Calculated properties

Q: What does r2SCAN meta-GGA give for YZn2 in Imma?
A: The magnetic moment is 0.00 Bohr magnetons per atom.

Q: What does PET-MAD-S 1.6 (machine-learned potential) give for zinc-blende AlP in F-43m (+1.2% biaxial strain in the (001) plane)?
A: The average volume per atom is 20.8 A^3/atom.